First-principles data

formula	space group	functional	result
hexagonal Ag1 Ba2 Li1 P2	P-6m2	r²SCAN	conventional cell volume (Z = 1) 155.0 Å³; volume per atom 25.84 Å³
orthorhombic Co3 Ru1 Si8	Cmmm	GFN1-xTB (tight binding)	volume of the conventional unit cell 345.1 Å³; number of formula units Z 2; volume per atom 14.38 Å³
orthorhombic Au2 Se3 Si1	Cmc21	r²SCAN	unit cell volume (24 atoms) 643.0 Å³; volume per atom 26.79 Å³
orthorhombic Cu1 Rb1 Se3 Zr1	Cmcm	PBE+D3	unit cell volume (Z = 4) 588.2 Å³
triclinic F1 O5 Ta1 U1	P-1	r2SCAN+rVV10	volume of the unit cell 462.1 Å³; number of formula units Z 4
trigonal Al1 Fe2	P-3m1	r²SCAN	cell volume (Z = 2) 73.56 Å³
cubic ordered Sc0.25Al0.75N	Pm-3m	PET-MAD-S 1.6 (machine-learned potential)	cell volume 73.13 Å³; number of atoms in the cell 8
orthorhombic mercuric chloride (HgCl2)	Pnma	r2SCAN+D4	unit cell volume (12 atoms) 326.2 Å³
orthorhombic Ag1 Cl1 Na2	Cmcm	SevenNet-0 (machine-learned potential)	unit cell volume (Z = 4) 419.0 Å³
antifluorite rubidium telluride	-	PET-MAD-S 1.6 (machine-learned potential)	cell volume V 618.6 Å³; number of atoms in the cell 12; volume per atom 51.55 Å³
C15 GdFe2	Fd-3m	LDA	cell volume (24 atoms) 343.9 Å³
tetragonal Cs1 O4 P1 Rb2	I-42m	HSEsol	cell volume V 319.6 Å³; number of atoms in the cell 16; volume per atom 19.97 Å³
orthorhombic Ba1 Cu1 Sn2	Cmcm	r²SCAN	cell volume V 438.6 Å³; number of formula units Z 4
ScTaO4	C2/c	r²SCAN	unit-cell volume 264.0 Å³; number of atoms in the cell 24
La2(CN2)3	C2/m	r²SCAN	unit cell volume 330.2 Å³; number of formula units Z 2
trigonal Bi2 Mg1 O9 Ra3	P-3m1	r²SCAN	cell volume V (Z = 1) 231.0 Å³; volume per atom 15.40 Å³